Q: What does r2SCAN+rVV10 give for BaMgTe2 in No. 62?
A: The unit-cell volume (16 atoms) is 556.0 Å³.

Q: What does PBEsol+D3 give for Zn2In2O5 in No. 160?
A: The unit cell volume (hexagonal axes, 27 atoms) is 349.1 Å³.

Q: What does MACE-MPA-0 (machine-learned potential) give for PdPt in Imma?
A: The cell volume V is 247.1 Å³ and the number of atoms in the cell is 16.

Q: What does SCAN+rVV10 give for Pt2Li in Fd-3m?
A: The unit cell volume is 382.4 Å³ and the number of atoms in the cell is 24.

Task: estimate the r²SCAN result for Ag8Au in No. 139.
Answer: cell volume (18 atoms) 311.2 Å³ and volume per atom 17.29 Å³

Task: estimate the HSE06+D3 result for Al3GaTe2Se2 in No. 8.
Answer: unit cell volume (16 atoms) 452.6 Å³

Task: estimate the PET-MAD-S 1.6 (machine-learned potential) result for PdBiAs in No. 198.
Answer: unit-cell volume 264.0 Å³ and number of formula units Z 4

Task: estimate the revPBE result for HfMoN2F2 in P-4m2.
Answer: volume of the unit cell (Z = 1) 68.33 Å³ and volume per atom 11.39 Å³

Q: What does r2SCAN+rVV10 give for LaCuBi2 in No. 129?
A: The volume of the unit cell (8 atoms) is 211.0 Å³ and the volume per atom is 26.37 Å³.

Q: What does r²SCAN give for GeS in No. 160 (remark: doubtful: it relaxed to a cell whose proportions differ from the given one's by over 8%)?
A: The unit cell volume (hexagonal axes) is 127.6 Å³ and the number of atoms in the cell is 6.

Q: What does vdW-DF-cx give for RhCo in No. 166?
A: The volume of the unit cell (hexagonal axes) is 73.70 Å³, the number of atoms in the cell is 6 and the volume per atom is 12.28 Å³.

Task: estimate the revPBE result for CuAu-ordered Al0.5Ga0.5N.
Answer: cell volume (4 atoms) 46.37 Å³